DFT results

Compound; Symmetry; Case; Theory; Remark; Result
orthorhombic Ca2Sb2O7; Imma, no. 74; V_O, 8h position, fractional coordinates 0, 0.09, 0.27; DD-RSH-CAM; further charges may be stable; "charge-state transition level (2+/0) referenced to the VBM 3.60 eV; charge-state transition level (2+/0) under the CBM 1.84 eV"
CdGaON; Pca21; In on Cd's site, in equilibrium with the phases into which the crystal would decompose; r²SCAN with HSE06 band edges; -; "defect formation energy ΔHD,q (q = +1, EF = EV) -1.60 eV; defect formation energy ΔHD,q (q = 0, EF = EV) 0.04 eV"
trigonal Pd3AgCuAu3In4; P3m1, no. 156; -; r2SCAN; -; "ρ_calc 12.19 g/cc; mean nearest-neighbor separation 2.756 Å; lattice parameter along the a axis 4.582 Å; length of lattice vector c 11.54 Å; Cu–neighbour distance averaged over the 14 closest atoms 3.021 Å; Au–neighbour distance averaged over the 14 closest atoms 3.023 Å"
monoclinic Bi2MnCl8; C2/m, no. 12; -; r²SCAN+U+rVV10; -; "hull distance 15 meV/atom; ρ_calc 4.53 g/cc; energy of formation including the spin-orbit interaction -1.182 eV/atom"